Compound; Symmetry; System; expt.; Method; Result
denningite-type MnCuTe4O10; -; -; -; r²SCAN+U and HSE06; "electronic permittivity 3.96; ionic permittivity 9.93; refractive index 1.99; birefringence 0.259; reflectance below the gap 0.110; electronic polarisability 29.2 Å³ per formula unit"
cubic NpCaRb2O6; #225; -; -; r2SCAN; "unscreened plasma energy of free electrons 1.02 eV; lowest plasmon 0.86 eV; width of clear window above plasmon 0.85 eV; sunlight absorbed by an opaque piece 82 %; daylight through a 10 nm film 85 %; mean interband ε2 from 800 to 2500 nm 0.80"
monoclinic C2H14N2O6P2; #14; -; -; r²SCAN+rVV10; formation energy -0.91 eV/atom
TiNb6Pt; Amm2; -; -; r2SCAN; states at the Fermi level 0.96 per eV per atom
L21 AlCrCo2; -; -; -; r2SCAN; "shear modulus 116 GPa; Young's modulus 295 GPa; Poisson ratio 0.27; density 7.19 g/cm³; hydrostatic bulk modulus 216 GPa; universal anisotropy index 1.2"
trigonal ZrGa2Ba3O8; #164; -; -; r2SCAN; "electrons per atom (filled shells, Ba 5p) 5.9; band centre from the valence band top (filled shells, Ba 5p) -10.84 eV; electrons per atom (filled shells, Ga 4s) 0.5; band centre from the valence band top (filled shells, Ga 4s) -5.38 eV; electrons per atom (filled shells, Ga 4p) 0.8; band centre from the valence band top (filled shells, Ga 4p) -3.04 eV"
U3N5; P-1; -; -; r2SCAN; formation energy -1.67 eV/atom
orthorhombic Al3HfSi; #59; -; -; PET-MAD, harmonic, on a structure that the potential relaxed and DFT didn't; "lowest optical phonon at Γ (negative if imaginary) by a learned potential 72 cm⁻¹; highest phonon at Γ without the LO shift by a learned potential 408 cm⁻¹; lowest phonon among the waves that double the cell (negative if imaginary) by a learned potential 27 cm⁻¹; most imaginary phonon (negative, or 0 if there is none) by a learned potential 0 cm⁻¹; top of the phonon spectrum by a learned potential 408 cm⁻¹; mean phonon frequency by a learned potential 232 cm⁻¹"
Cr2Pd3Pt3; Pmmm; -; -; r2SCAN; "elastic constant (C44) 92.8 GPa; elastic constant (C55) 93.7 GPa; elastic constant (C66) 99.6 GPa"
orthorhombic Ba4SeS3; #65; H_i center, in the growth that favours it most; -; r²SCAN+rVV10 with HSE06 band edges; formation energy with Fermi level in mid gap 1.22 eV
monoclinic MnN2Se2; #12; -; -; r²SCAN+rVV10; "mean phonon frequency 289 cm-1; Debye temperature of the mean phonon frequency 555 K; widest phonon gap 2091 cm-1; zero point energy 53.8 meV/atom; isochoric specific heat at 298 K 0.461 J/(g K)"
LaNi3; R-3m; (0001) surface, ending in half a plane of Ni over La; -; r2SCAN; tensile surface stress averaged over directions 3.2 N/m
monoclinic yttrium oxide hydroxide nitrate (Y4O(NO3)(OH)9); #4; -; -; r2SCAN; "elastic constant (C44) 33.9 GPa; elastic constant (C55) 37.8 GPa; elastic constant (C66) 37.2 GPa; elastic constant (C15) 0.7 GPa; elastic constant (C25) 2.0 GPa; elastic constant (C35) 3.1 GPa"
monoclinic AuLi3Na2O4; #12; -; -; r2SCAN; volume 11.8 Å³/atom
CuF3; R-3c; at 600 K; -; r2SCAN; "frequency below which heat is carried (50%) 91 cm-1; frequency below which heat is carried (90%) 267 cm-1"
wurtzite magnesium oxide; -; -; MgO (Fm-3m): bulk modulus = 159.9 GPa (isothermal, acoustic); r2SCAN; bulk modulus 121 GPa
tetragonal InHgLi2F8; #119; -; -; r2SCAN; electron mass (in the ab plane) 5.2 m_e
tetragonal Co4Rh3Ni; #99; -2.25% uniaxial strain along [110], other dimensions held; -; GAM; net magnetic moment 1.27 μB/atom
Pd2BiTe; P-6m2; -; -; r²SCAN+rVV10; net magnetic moment 0.00 μB/atom
tetragonal ZnAu3; #139; -; -; r2SCAN; formation energy -0.13 eV/atom
tetragonal Sn2Zr9Hf; #123; -; -; r2SCAN; "elastic constant (C11) 124 GPa; elastic constant (C12) 87.8 GPa; elastic constant (C13) 86.9 GPa; elastic constant (C33) 131 GPa; elastic constant (C44) 64.5 GPa; elastic constant (C66) 79.4 GPa"
CaLaSn2; Amm2; -; -; r2SCAN; phonon-limited resistivity at 300 K 88.0 μΩ cm
monoclinic AlGa4As3N2; #5; at 16 GPa; -; PBEsol; lowest optical phonon at the zone centre (negative if imaginary) 94.87 cm⁻¹
rhombohedral CaCdInOHS3 (0001); #166; -; -; HSE06, as a correction to r²SCAN; "surface ionisation energy by HSE06 7.52 eV; surface electron affinity by HSE06 5.23 eV"